Simulation summary

PbPdSi(P2O7)2 [No. 11] was studied in r²SCAN, where its shear modulus equals 47.8 GPa, its Young's modulus equals 116 GPa, its Poisson ratio equals 0.21, its density equals 4.56 g/cm³, its hydrostatic bulk modulus equals 61.2 GPa and its universal anisotropy index equals 1.1.